First-principles data

1. Al2B2N3P in Pmm2: LDA conventional cell volume (Z = 1) 95.54 Å³
2. GaAl5Sb4As2 in Pm: PET-MAD-S 1.6 (machine-learned potential) conventional cell volume 325.2 Å³, number of formula units Z 1, volume per atom 27.10 Å³
3. TiCoCl6 in R-3: PBEsol conventional cell volume (hexagonal axes) 491.5 Å³, number of atoms in the cell 24
4. TiZr2HfO8 in Pmm2: PBEsol conventional cell volume 127.9 Å³, number of formula units Z 1, volume per atom 10.66 Å³
5. Ga5IrLa in P4/mmm: PBEsol conventional cell volume (7 atoms) 133.3 Å³
6. OsTiO3 in R-3: r2SCAN+U+rVV10 conventional cell volume (hexagonal axes) 313.2 Å³, number of formula units Z 6
7. CoGe2 in P4_2/mnm: HSE06 conventional cell volume 97.46 Å³, number of atoms in the cell 6
8. Zn8NbHf3 in P3m1: PBEsol conventional cell volume 185.5 Å³, number of formula units Z 1
9. ZnTh2N3 in Immm: LDA conventional cell volume 171.2 Å³, number of formula units Z 2
10. GeZrO3 in Amm2: PBEsol conventional cell volume (10 atoms) 139.9 Å³
11. Pb2SeTe in P3m1: optB88-vdW conventional cell volume 161.7 Å³, number of formula units Z 1
12. SnSiGe2 in Amm2: PET-OMat-S (machine-learned potential) conventional cell volume 412.4 Å³, number of formula units Z 4
13. InAgMg2Ba in I4mm: HSE06 conventional cell volume 288.8 Å³, number of formula units Z 2
14. CaSr2SiO5 in P4/ncc: r²SCAN conventional cell volume 528.5 Å³, number of atoms in the cell 36
15. ZrHf2SiO8 in P2: PBE conventional cell volume (12 atoms) 134.2 Å³
16. Ga4NaK3O8 in P2_1: r²SCAN conventional cell volume 473.3 Å³, number of atoms in the cell 32
17. Mg8Cd2Se3STe6 in Pm: PBEsol conventional cell volume 602.6 Å³, number of atoms in the cell 20
18. CoFe3Mn in Cmmm: PBEsol conventional cell volume (Z = 4) 216.9 Å³, volume per atom 10.85 Å³
19. La4N2Te3 in Pnnm: MACE-MPA-0+D3(BJ) (machine-learned potential) conventional cell volume 525.1 Å³, number of formula units Z 2
20. Al2Be6WC6 in R-3: r²SCAN conventional cell volume (hexagonal axes) 357.8 Å³, number of formula units Z 3
21. Gd3YO6 in R-3: HSE06 conventional cell volume (hexagonal axes) 933.6 Å³, number of atoms in the cell 60
22. Co2LiO4 in Imma: PBEsol (remark: not the ground state) conventional cell volume (28 atoms) 250.5 Å³, volume per atom 8.947 Å³
23. BiIn2Se4 in P4/nnc: SevenNet-l3i5 (machine-learned potential) conventional cell volume 906.6 Å³, number of atoms in the cell 28, volume per atom 32.38 Å³
24. In5Ni4 in I4/mmm: PBEsol conventional cell volume 294.2 Å³, number of atoms in the cell 18